Calculated properties

Nb6InGa [Pm-3], +1.2% uniaxial strain along [111] by PET-OMAD-S (machine-learned potential) => mean atomic volume 17.6 Å³ per atom